Calculated properties

Formula & Symmetry & Case & Functional & Remark & Result \\
\hline
Fe3CoPt4 & C2/m & - & MACE-MPA-0 (machine-learned potential) & - & arithmetic mean of the Voigt and Reuss shear moduli 92.53 GPa; VRH-averaged elastic modulus E 242.5 GPa; Poisson's ratio (Voigt–Reuss–Hill average) 0.310; longitudinal wave velocity of the polycrystalline aggregate 4.742 km s⁻¹; shear sound speed (polycrystalline) 2.486 km s⁻¹; θ$_D$ from the mean sound velocity 343.8 K \\
amorphous indium-oxygen (40 at.% In and 60 at.% O) & - & S on the O site, site-averaged & HSE06 & this method failed its lab check; a learned potential made the glass & effective Hubbard U in charge state +1 -1.52 eV \\
Hf$_3$Mn$_2$Ga intermetallic & P4/mmm & - & r2SCAN & - & interband contribution to ε$_2$ at 3 eV 25; interband contribution to ε$_2$ at 5 eV 11 \\
Li$_4$P$_3$ (lithium phosphide) & Pnma & - & r2SCAN & - & product of resistivity and electron mean free path along the least favourable axis 743 ×10⁻¹⁶ Ω m² \\
Th8PaNi18Ir27 & P6/mmm & - & r2SCAN & - & total magnetic moment per atom 0.00 μB/atom \\
Hg$_2$PbTe$_3$ (mercury lead telluride) & Cmc2$_1$ & - & r2SCAN & - & volume 39.0 Å³/atom \\
GdCrPoO$_6$ & P-31c & - & r2SCAN & - & abs(m$_{spin}$) on Gd (SOC) 6.84 Bohr magnetons; abs(m$_{spin}$) on Cr (SOC) 2.12 Bohr magnetons \\
CeHf$_3$O$_8$ (cerium hafnium oxide) & P-1 & - & r2SCAN & - & r.m.s. amplitude of vibration of oxygen parallel to the a axis at 298 K 0.078 Å; root-mean-square displacement of oxygen atoms along b at 298 K 0.082 Å; rms vibrational amplitude of oxygen in the c direction at 298 K 0.081 Å \\
Ba$_2$SrYS$_4$ (barium strontium yttrium sulfide) & P2/m & - & r2SCAN+rVV10 & - & interband contribution to ε$_2$ at 0.5 eV 0.08; interband contribution to ε$_2$ at 0.75 eV 1.2; interband contribution to ε$_2$ at 1 eV 0.76; interband contribution to ε$_2$ at 1.25 eV 0.36; interband contribution to ε$_2$ at 1.5 eV 0.23; interband contribution to ε$_2$ at 2 eV 0.17 \\
Zn$_4$Al intermetallic & - & (10-11) surface slab, approx. thickness: 10 Å, orientation: {733} (parent cubic basis), substitution: Ag for outermost Zn & HSE06 & doubtful & DOS near E$_F$ (about ±0.2 eV) 0.296 states/eV per atom \\
Cs$_2$SnSi$_3$As$_6$ & C2/c & temperature: 300 & r2SCAN & - & c-axis phonon thermal conductivity κ$_{ph}$ at T = 300 K (Boltzmann transport equation, r²SCAN meta-GGA) 0.38 W/m·K \\
cubic promethium(III) oxide(110) surface & - & - & r2SCAN+rVV10 & - & surface energy γ 1.36 J/m² \\
TiN on In2AsP(001) & - & - & r2SCAN with HSE06 band edges & this method failed a lab check: a barrier's change between two contacts on one III–V crystal; this method failed a lab check: a barrier's change between two nitrides or other such compounds on Si or Ge & p-type Schottky barrier height 0.76 eV \\
Ti$_2$TaMoGeSi & P4mm & (1,1) superlattice & HSE06 & - & calculated energy band gap 0.00 eV \\
H as an interstitial at the interface of NiGe(001) on Ge(001) & - & 1.03×10¹⁴ per cm² & r2SCAN & the Fermi level reaches a band edge; an idealized interface; this method failed its lab check & n-type SBH modulation by the interfacial dopant, relative to the undoped contact 0.00 eV \\
ZrIrSn intermetallic & P-62c & neutral Sn vacancy, Sn-rich conditions & r2SCAN & - & defect formation energy without geometry optimisation 3.24 eV; Δμ$_{tot}$ 0.0 Bohr magnetons \\
ScRh$_2$Ge$_2$ (scandium rhodium germanide) & I4/mmm & - & r2SCAN & - & avg. Im ε$_{inter}$ for λ from 800 to 2500 nm 29 \\
Y$_4$SnCBi & Cmcm & - & r2SCAN & - & calculated band-gap energy (incl. SOC) 0.00 eV \\
RbBF$_4$ (rubidium tetrafluoroborate) & Pnma & - & r2SCAN & - & rubidium 4p occupation number per atom 6.0; occupied Rb 4p band center relative to the valence band maximum -5.88 eV; boron 2p occupation number per atom 0.8; occupied B 2p band center relative to the valence band maximum -3.84 eV; fluorine 2p occupation number per atom 5.6; occupied F 2p band center relative to the valence band maximum -1.65 eV \\
AlMoF$_6$ (aluminum molybdenum fluoride) & Fm-3m & - & r2SCAN+U & - & electron effective mass 1.50 m₀ \\
Hf$_2$GaC (hafnium gallium carbide) & R-3m & (0001) surface plane, terminated by Ga over Hf and, on the other side, terminated by Hf over C & r2SCAN & - & average surface formation energy 2.16 J/m²; mean direction-averaged surface stress (tensile positive) 2.8 N/m \\
Ga2GeBr8 & C2/m & - & r2SCAN+rVV10 & - & convex hull distance ΔE$_{hull}$ 12 meV/atom; cohesive energy E$_c$ 2.82 eV per atom; density 4.05 g/cc \\
Hg5CrO6 & C2/c & - & HSE06 & - & calculated energy band gap 1.98 eV \\
Co$_3$IrGa$_4$ intermetallic & I4/mmm & - & r2SCAN with spin–orbit coupling & - & magnetic polarization J (spin only) 0.06 T \\